DFT results

formula, symmetry, method, bulk modulus [GPa]
Sr₈CoMn₂N₈, "C2/m, No. 12", r²SCAN, 67